Computed values

Q: What does PBEsol give for Ta2CrMn in Fm-3m?
A: The lowest q = 0 optical phonon frequency ν_opt (minus sign if imaginary) is 177.1 cm^-1.

Task: estimate the r²SCAN+D3(BJ) result for HfTiSe₂Te₂ in P2/m (under uniaxial strain of +2% in the [010] direction).
Answer: lowest q = 0 optical phonon frequency ν_opt (minus sign if imaginary) -90.79 cm^-1

Task: estimate the PBEsol result for Ca₂Mg₂AsSe₂Cl in Imm2.
Answer: lowest q = 0 optical phonon frequency ν_opt (minus sign if imaginary) 50.01 cm^-1, ⟨ε∞⟩ 6.641 and long-wavelength index of refraction (isotropic average) 2.577

Q: What does PBEsol give for MgSc₂ZrN₄ in I4̄2m?
A: The lowest q = 0 optical phonon frequency ν_opt (minus sign if imaginary) is 217.3 cm^-1, the ⟨ε∞⟩ is 6.571, the long-wavelength index of refraction (isotropic average) is 2.563 and the signed birefringence (nε − nω) is 0.055.